| Formula | Space group | Method | Result |
|---|---|---|---|
| Mg2ZnCd3Se2Te4 | C2 | r2SCAN meta-GGA | cell volume (Z = 2) 748.0 Å³ |
| ZrPO3N | Ima2 | r2SCAN+rVV10 | unit cell volume (Z = 4) 259.2 Å³ |
| CuZrP2 | P4/nmm | MS2 | conventional cell volume 119.5 Å³; number of atoms in the cell 8 |
| Ba3NiSb2O9 | P63mc | HSE06 hybrid DFT | volume of the conventional unit cell (30 atoms) 416.1 Å³; volume per atom 13.87 Å³ |
| LiBiTe2 | R-3m | DFT (PBE) | conventional cell volume (hexagonal axes, 12 atoms) 360.0 Å³; volume per atom 30.00 Å³ |
| CuNb | Pm-3m | DFT (PBEsol) | conventional cell volume 29.49 Å³; number of formula units Z 1; volume per atom 14.74 Å³ |
| Sr2SnS3 | C2/m | HSE06 hybrid DFT | unit cell volume (24 atoms) 642.8 Å³; volume per atom 26.78 Å³ |
| Zr6C5O | C2/m | DFT (PBEsol) | conventional cell volume (Z = 2) 302.2 Å³ |
| Mg3Hf3Ir3In2Ga | Imm2 | PET-OMAD-S (machine-learned potential) | unit cell volume (24 atoms) 409.5 Å³ |
| Pt3Cd | Pm-3m | DFT (PBEsol) | volume of the unit cell 63.10 Å³; number of formula units Z 1 |
| Cs3NpBr6 | P21/c | r2SCAN+U | conventional cell volume 916.8 Å³; number of formula units Z 2 |
| MgAgCl3 | R-3 | r2SCAN+D3(BJ) | cell volume (hexagonal axes, 30 atoms) 655.7 Å³; volume per atom 21.86 Å³ |
| K3TiS4 | Pmm2 | r2SCAN+rVV10 | volume of the unit cell (16 atoms) 433.1 Å³; volume per atom 27.07 Å³ |
| Li2TbYTe4 | P2/m | r2SCAN+rVV10 | unit-cell volume (Z = 2) 456.2 Å³; volume per atom 28.51 Å³ |
| double perovskite Ba2YbRuO6 | - | MACE-MPA-0 (machine-learned potential) | unit cell volume (Z = 4) 589.3 Å³ |
| Co2PdSi6 | P-3m1 | MACE-MPA-0 (machine-learned potential) | unit-cell volume 126.0 Å³; number of formula units Z 1 |
| K3Y3ZrS8 | R-3m | r2SCAN+rVV10 | cell volume (hexagonal axes, 45 atoms) 1191 Å³ |
| InB3N3As | R3m | r2SCAN meta-GGA | volume of the conventional unit cell (hexagonal axes) 244.5 Å³; number of formula units Z 3 |
| NbRuCu | I4mm | DFT (PBEsol) | unit-cell volume 85.72 Å³; number of formula units Z 2; volume per atom 14.29 Å³ |
| galaxite (MnAl2O4) | - | r2SCAN meta-GGA | conventional cell volume (56 atoms) 555.9 Å³ |
| Cs2CrO4 | Pnma | r2SCAN meta-GGA | volume of the unit cell (28 atoms) 596.7 Å³ |
| MnNi | P4/mmm | HSEsol | unit-cell volume (2 atoms) 24.98 Å³ |
| TiNb2WCo2 | I4mm | DFT (PBEsol) | unit-cell volume (24 atoms) 346.4 Å³; volume per atom 14.43 Å³ |
| MgZn7Se8 | F-43m | r2SCAN meta-GGA | unit cell volume (64 atoms) 1481 Å³ |